Simulation summary

Formula, Symmetry, Case, expt., Theory, Remark, Result
distrontium stannate (Sr2SnO4), Cmce, -, -, DD-r²SCANH with spin-orbit coupling, -, Eg^dir − Eg (DD-r2SCANH) 0.11 eV
BaSr4O5, C2/m, -, -, r²SCAN, -, B0 88 GPa
Ca4Ag2AuIn, R-3m, -, -, r²SCAN, -, intensity reflection coefficient at 450 nm 40 %; intensity reflection coefficient at 550 nm 43 %; intensity reflection coefficient at 633 nm 69 %; intensity reflection coefficient at 650 nm 72 %
orthorhombic trinickel bis(arsenate), -, -, -, r²SCAN+U, -, "Ni rms displacement from equilibrium along a, ⟨u_a²⟩^(1/2), at 298 K 0.064 Å; RMS atomic displacement (Ni, b axis, 298 K) 0.069 Å; root-mean-square displacement of nickel along the c axis at 298 K 0.066 Å; As rms displacement from equilibrium along a, ⟨u_a²⟩^(1/2), at 298 K 0.060 Å; RMS atomic displacement (As, b axis, 298 K) 0.055 Å; root-mean-square displacement of arsenic along the c axis at 298 K 0.057 Å"
InAlS3, Cmc21, "2D slab, 1-layer", -, HSE06+BSE, -, lowest direct exciton binding energy 0.757 eV; energy of the lowest optically active exciton 2.603 eV
MgIn2Se2S2, R-3m, -, -, r²SCAN+rVV10, -, average volume per atom 25.5 A^3/atom
LaBiO2Se, P21/m, [001] axis strained uniaxially by -1.5%, -, GGA-PBEsol, -, energy relative to the unstrained structure 1.586 meV per atom; uniaxial stress (tension positive) -1.628 GPa
Sc2NiIrAl4, Amm2, -, -, r²SCAN, -, C11 169 GPa; C12 107 GPa; C13 77.0 GPa; C22 200 GPa; C23 76.2 GPa; C33 189 GPa
HfGaAl2, I4/mmm, -, -, DFT-LDA, -, average volume per atom 16.3 A^3/atom
galena (PbS), Fm-3m, -, "density = 7.4 g/cm³ (galena), cohesive energy = 2.976 eV per atom (standard enthalpy of atomisation at 298 K)", r²SCAN, -, mass density 7.45 g/cm^3; E_compound − E_competing phases -367 meV per atom; cohesive energy of the solid 3.55 eV atom⁻¹
69.5HfO2–16.8Ta2O5–10.8ZrO2–3Al2O3 glass (mol%), -, -, -, r²SCAN with HSE06's shift, a learned potential made the glass, calculated Tauc band gap 4.928 eV; refractive index n at λ = 633 nm 2.089
CuCd4O5, P-1, start: HSE06, -, spin-polarised G0W0 from HSE06 (with r²SCAN+U's spin-orbit coupling added), -, HSE06+G0W0 band gap with spin-orbit coupling 1.74 eV; energy separation between spin-up and spin-down conduction band minima from one-shot GW on HSE06 with spin-orbit interaction 0.00 eV; HSE06+G0W0+SOC energy of the lowest empty d level relative to the conduction band minimum 2.03 eV